With r2SCAN, we obtain for ZnWO4 in P2/c a B/G of 2.90, a v_l of 5.44 km/s, a transverse acoustic velocity of 2.64 km/s, a Debye-averaged speed of sound of 2.97 km/s, a Debye temperature T_D of 398 K and a κ_L,min of 1.2 W/(m·K).
With r2SCAN, we obtain for TiMnGa intermetallic in No. 194 (remark: metallic, and in good metals electrons carry most of the heat) a B/G of 1.53, a v_l of 5.58 km/s, a transverse acoustic velocity of 3.29 km/s, a Debye-averaged speed of sound of 3.65 km/s, a Debye temperature T_D of 440 K and a κ_L,min of 1.1 W/(m·K).
With r2SCAN, we obtain for the samarium titanium germanide SmTiGe in No. 139 (remark: metallic, and in good metals electrons carry most of the heat) a B/G of 1.57, a v_l of 4.84 km/s, a transverse acoustic velocity of 2.84 km/s, a Debye-averaged speed of sound of 3.15 km/s, a Debye temperature T_D of 334 K and a κ_L,min of 0.74 W/(m·K).
With r2SCAN+rVV10, we obtain for LaMgInBi3 in P21/m (remark: metallic, and in good metals electrons carry most of the heat) a B/G of 2.14, a v_l of 2.79 km/s, a transverse acoustic velocity of 1.49 km/s, a Debye-averaged speed of sound of 1.67 km/s, a Debye temperature T_D of 158 K and a κ_L,min of 0.33 W/(m·K).
Calculations on Y2Ni3RhGe4 in P-4m2 with r2SCAN (remark: metallic, and in good metals electrons carry most of the heat) yield a B/G of 2.26, a v_l of 5.33 km/s, a transverse acoustic velocity of 2.81 km/s, a Debye-averaged speed of sound of 3.15 km/s, a Debye temperature T_D of 371 K and a κ_L,min of 0.96 W/(m·K).
With r2SCAN, we obtain for Au2PdAl intermetallic in No. 69 (remark: metallic, and in good metals electrons carry most of the heat) a B/G of 4.46, a v_l of 3.79 km/s, a transverse acoustic velocity of 1.57 km/s, a Debye-averaged speed of sound of 1.78 km/s, a Debye temperature T_D of 210 K and a κ_L,min of 0.61 W/(m·K).
With r2SCAN, we obtain for the lanthanum magnesium nickel phosphide LaMgNi2P2 in No. 164 (remark: metallic, and in good metals electrons carry most of the heat) a B/G of 2.07, a v_l of 5.62 km/s, a transverse acoustic velocity of 3.04 km/s, a Debye-averaged speed of sound of 3.40 km/s, a Debye temperature T_D of 401 K and a κ_L,min of 1.0 W/(m·K).
With r2SCAN, we obtain for the rhodium palladium phosphide RhPdP in No. 129 (remark: metallic, and in good metals electrons carry most of the heat) a B/G of 3.00, a v_l of 5.31 km/s, a transverse acoustic velocity of 2.55 km/s, a Debye-averaged speed of sound of 2.87 km/s, a Debye temperature T_D of 351 K and a κ_L,min of 0.98 W/(m·K).
Calculations on the nickel cobalt selenide NiCo5Se8 in No. 216 with r2SCAN (remark: metallic, and in good metals electrons carry most of the heat) yield a B/G of 2.08, a v_l of 4.68 km/s, a transverse acoustic velocity of 2.53 km/s, a Debye-averaged speed of sound of 2.83 km/s, a Debye temperature T_D of 325 K and a κ_L,min of 0.81 W/(m·K).
With r2SCAN, we obtain for hexagonal yttrium oxysulfide a B/G of 1.79, a v_l of 6.72 km/s, a transverse acoustic velocity of 3.80 km/s, a Debye-averaged speed of sound of 4.23 km/s, a Debye temperature T_D of 495 K and a κ_L,min of 1.2 W/(m·K).
Calculations on the chromium manganese cobalt silicide CrMnCoSi in No. 216 with r2SCAN (remark: metallic, and in good metals electrons carry most of the heat) yield a B/G of 1.55, a v_l of 6.27 km/s, a transverse acoustic velocity of 3.69 km/s, a Debye-averaged speed of sound of 4.09 km/s, a Debye temperature T_D of 537 K and a κ_L,min of 1.5 W/(m·K).
Calculations on C12H9GdN2O8 in No. 9 with r2SCAN+rVV10 yield a B/G of 2.31, a v_l of 4.15 km/s, a transverse acoustic velocity of 2.17 km/s, a Debye-averaged speed of sound of 2.43 km/s, a Debye temperature T_D of 335 K and a κ_L,min of 1.0 W/(m·K).
With r2SCAN, we obtain for HfCrRuGa intermetallic in No. 216 a B/G of 1.80, a v_l of 5.24 km/s, a transverse acoustic velocity of 2.96 km/s, a Debye-averaged speed of sound of 3.30 km/s, a Debye temperature T_D of 395 K and a κ_L,min of 1.0 W/(m·K).
Calculations on Sc2FePt9 intermetallic in No. 123 with r2SCAN (remark: metallic, and in good metals electrons carry most of the heat) yield a B/G of 2.34, a v_l of 4.58 km/s, a transverse acoustic velocity of 2.39 km/s, a Debye-averaged speed of sound of 2.67 km/s, a Debye temperature T_D of 320 K and a κ_L,min of 0.84 W/(m·K).
With r2SCAN+U+rVV10, we obtain for MnRe2O8 (manganese(II) perrhenate) in No. 12 a B/G of 1.15, a v_l of 2.90 km/s, a transverse acoustic velocity of 1.84 km/s, a Debye-averaged speed of sound of 2.03 km/s, a Debye temperature T_D of 247 K and a κ_L,min of 0.62 W/(m·K).
With r2SCAN+rVV10, we obtain for BaGeS3 in No. 14 a B/G of 1.94, a v_l of 3.72 km/s, a transverse acoustic velocity of 2.06 km/s, a Debye-averaged speed of sound of 2.29 km/s, a Debye temperature T_D of 229 K and a κ_L,min of 0.49 W/(m·K).
Calculations on the nickel hafnium nitride NiHf2N2 in No. 139 with r2SCAN (remark: metallic, and in good metals electrons carry most of the heat) yield a B/G of 1.69, a v_l of 6.05 km/s, a transverse acoustic velocity of 3.48 km/s, a Debye-averaged speed of sound of 3.86 km/s, a Debye temperature T_D of 507 K and a κ_L,min of 1.4 W/(m·K).
Calculations on the manganese platinum sulfide MnPtS4 in No. 12 with r2SCAN+rVV10 yield a B/G of 1.54, a v_l of 3.72 km/s, a transverse acoustic velocity of 2.19 km/s, a Debye-averaged speed of sound of 2.43 km/s, a Debye temperature T_D of 272 K and a κ_L,min of 0.64 W/(m·K).
With r2SCAN, we obtain for the cobalt ruthenium arsenide CoRuAs4 in No. 10 a B/G of 1.35, a v_l of 6.13 km/s, a transverse acoustic velocity of 3.75 km/s, a Debye-averaged speed of sound of 4.14 km/s, a Debye temperature T_D of 488 K and a κ_L,min of 1.2 W/(m·K).
Calculations on Sc9Ga3O2 in P-3m1 with r2SCAN (remark: metallic, and in good metals electrons carry most of the heat) yield a B/G of 1.61, a v_l of 6.32 km/s, a transverse acoustic velocity of 3.69 km/s, a Debye-averaged speed of sound of 4.09 km/s, a Debye temperature T_D of 467 K and a κ_L,min of 1.1 W/(m·K).
Calculations on Ta2OTe4Br10 in No. 2 with r2SCAN+rVV10 yield a B/G of 2.37, a v_l of 2.27 km/s, a transverse acoustic velocity of 1.18 km/s, a Debye-averaged speed of sound of 1.32 km/s, a Debye temperature T_D of 125 K and a κ_L,min of 0.26 W/(m·K).
With r2SCAN, we obtain for RbCO2N5 in No. 9 a B/G of 2.00, a v_l of 3.23 km/s, a transverse acoustic velocity of 1.77 km/s, a Debye-averaged speed of sound of 1.97 km/s, a Debye temperature T_D of 237 K and a κ_L,min of 0.62 W/(m·K).
Calculations on Zr6GaSn intermetallic in No. 200 with r2SCAN (remark: metallic, and in good metals electrons carry most of the heat) yield a B/G of 1.93, a v_l of 5.02 km/s, a transverse acoustic velocity of 2.78 km/s, a Debye-averaged speed of sound of 3.10 km/s, a Debye temperature T_D of 331 K and a κ_L,min of 0.76 W/(m·K).
With r2SCAN+rVV10, we obtain for C12H6N4O2Zn in Pc a B/G of 2.50, a v_l of 4.41 km/s, a transverse acoustic velocity of 2.25 km/s, a Debye-averaged speed of sound of 2.52 km/s, a Debye temperature T_D of 344 K and a κ_L,min of 1.0 W/(m·K).